First-principles data

Within DFT (r2SCAN), the barium platinum silicide BaPt₂Si₂ (C2/m) is found to have an abs. cross section per particle volume (small sphere in water, 400–700 nm) of 18 μm²/μm³ and an abs. cross section per particle volume (small sphere in water, 700–1350 nm) of 6.8 μm²/μm³.
Within DFT (r2SCAN), the Mössbauer signal from 193Ir nuclei in cesium actinium iridium oxide Cs₂Ac₂IrO₇ (R-3c) is found to have an Ir isomer shift relative to Ir metal of 0.96 mm/s.